| formula | space group | functional | result |
|---|---|---|---|
| PbGeSi$_{10}$ | P1, No. 1 | PET-OMat-S (machine-learned potential) | conventional cell volume 264.3 Å³; number of atoms in the cell 12; volume per atom 22.03 Å³ |
| CuAu-ordered InGaSb2 | P-4m2 | r2SCAN meta-GGA | conventional cell volume 128.1 Å³; number of formula units Z 1 |
| NiVO$_{4}$ | Cmcm, No. 63 | PBE+U | conventional cell volume 291.6 Å³; number of formula units Z 4 |
| LuYO$_{3}$ | P3m1, No. 156 | DFT (PBE) | conventional cell volume 66.95 Å³; number of atoms in the cell 5; volume per atom 13.39 Å³ |
| Pb$_{4}$SSe$_{2}$Te | Pm, No. 6 | optB88-vdW | conventional cell volume 256.4 Å³; number of formula units Z 1 |
| Au$_{5}$Si$_{3}$ | P4/mmm, No. 123 | HSE06 hybrid DFT | conventional cell volume 135.2 Å³; number of atoms in the cell 8 |
| KB$_{2}$C$_{6}$ | Amm2, No. 38 | DFT (PBE) | conventional cell volume 252.8 Å³; number of atoms in the cell 18 |
| Ta$_{2}$Nb$_{4}$C$_{3}$ | P$\bar{3}$m1, No. 164 | DFT (PBE) | conventional cell volume (9 atoms) 126.9 Å³ |